Computed values

According to r2SCAN meta-GGA, Mg<sub>2</sub>Ag<sub>7</sub>ZnSb<sub>2</sub> [Cmmm] has a formation energy relative to the convex hull of 103 meV per atom, an E<sub>coh</sub> of 2.56 eV/atom, a density of states at the Fermi energy of 0.31 per eV per atom, a bare electronic specific heat coefficient γ of 8.9 mJ/(mol K²), a theoretical density of 7.99 g cm⁻³ and a formation energy with SOC of -0.055 eV/atom.
According to r2SCAN+rVV10, La<sub>3</sub>SiBr<sub>3</sub> [I4<sub>1</sub>32] has a formation energy relative to the convex hull of 0.0 meV per atom, an E<sub>coh</sub> of 4.85 eV/atom, a density of states at the Fermi energy of 0.39 per eV per atom, a bare electronic specific heat coefficient γ of 6.44 mJ/(mol K²) and a theoretical density of 5.05 g cm⁻³.
At the r2SCAN meta-GGA level, La2PdPtZn4 [Amm2] shows a formation energy relative to the convex hull of 12 meV per atom, an E<sub>coh</sub> of 3.63 eV/atom, a density of states at the Fermi energy of 0.46 per eV per atom, a bare electronic specific heat coefficient γ of 8.72 mJ/(mol K²), a theoretical density of 8.76 g cm⁻³ and a formation energy with SOC of -0.686 eV/atom.
According to r2SCAN meta-GGA, NdGdOs<sub>2</sub>P<sub>2</sub>O<sub>2</sub> [P4mm] (remark: 4f levels left out) has a formation energy relative to the convex hull of 1 meV per atom, a density of states at the Fermi energy of 0.19 per eV per atom, a bare electronic specific heat coefficient γ of 3.52 mJ/(mol K²), a theoretical density of 9.79 g cm⁻³ and a net magnetic moment excluding Nd 4f moments of 0.00 μB per formula unit.
At the r2SCAN meta-GGA level, Ni<sub>7</sub>Ir<sub>2</sub>Cu<sub>2</sub> [P-1] shows a formation energy relative to the convex hull of 52 meV per atom, an E<sub>coh</sub> of 4.92 eV/atom, a density of states at the Fermi energy of 0.92 per eV per atom, a bare electronic specific heat coefficient γ of 23.9 mJ/(mol K²), a theoretical density of 12.1 g cm⁻³ and a formation energy with SOC of 0.040 eV/atom.
According to r2SCAN meta-GGA, YNiRu<sub>2</sub>B [P4/mmm] has a formation energy relative to the convex hull of 70 meV per atom, an E<sub>coh</sub> of 5.88 eV/atom, a density of states at the Fermi energy of 0.66 per eV per atom, a bare electronic specific heat coefficient γ of 7.75 mJ/(mol K²) and a theoretical density of 8.62 g cm⁻³.
At the r2SCAN meta-GGA level, Sr<sub>2</sub>CoAuN [P4/mmm] shows a formation energy relative to the convex hull of 35 meV per atom, an E<sub>coh</sub> of 3.96 eV/atom, a density of states at the Fermi energy of 0.43 per eV per atom, a bare electronic specific heat coefficient γ of 5.10 mJ/(mol K²), a theoretical density of 7.09 g cm⁻³ and a formation energy with SOC of -0.645 eV/atom.
According to r2SCAN meta-GGA, ordered ScSn<sub>0.5</sub>Ge<sub>0.5</sub> [P2<sub>1</sub>/m] has a formation energy relative to the convex hull of 40 meV per atom, an E<sub>coh</sub> of 4.55 eV/atom, a density of states at the Fermi energy of 0.48 per eV per atom, a bare electronic specific heat coefficient γ of 2.26 mJ/(mol K²), a theoretical density of 5.45 g cm⁻³ and a formation energy with SOC of -0.755 eV/atom.
At the r2SCAN meta-GGA level, Nb6WRh [Pm-3] shows a formation energy relative to the convex hull of 42 meV per atom, an E<sub>coh</sub> of 6.64 eV/atom, a density of states at the Fermi energy of 0.83 per eV per atom, a bare electronic specific heat coefficient γ of 15.60 mJ/(mol K²), a theoretical density of 10.07 g cm⁻³ and a formation energy with SOC of -0.136 eV/atom.
According to r2SCAN meta-GGA, Ba<sub>3</sub>Ag<sub>4</sub>Ga<sub>2</sub> [C2/m] has a formation energy relative to the convex hull of 72 meV per atom, an E<sub>coh</sub> of 2.90 eV/atom, a density of states at the Fermi energy of 0.65 per eV per atom, a bare electronic specific heat coefficient γ of 13.77 mJ/(mol K²) and a theoretical density of 6.10 g cm⁻³.
At the r2SCAN meta-GGA level, Ca<sub>2</sub>Pt<sub>3</sub>In<sub>5</sub> [Cmc2<sub>1</sub>] shows a formation energy relative to the convex hull of 21 meV per atom, an E<sub>coh</sub> of 4.09 eV/atom, a density of states at the Fermi energy of 0.46 per eV per atom, a bare electronic specific heat coefficient γ of 10.9 mJ/(mol K²), a theoretical density of 9.40 g cm⁻³ and a formation energy with SOC of -0.757 eV/atom.
At the r2SCAN+rVV10 level, Sr4Ge2Bi5 [P2/m] shows a formation energy relative to the convex hull of 69 meV per atom, an E<sub>coh</sub> of 3.29 eV/atom, a density of states at the Fermi energy of 0.41 per eV per atom, a bare electronic specific heat coefficient γ of 10.6 mJ/(mol K²), a theoretical density of 7.23 g cm⁻³ and a formation energy with SOC of -0.696 eV/atom.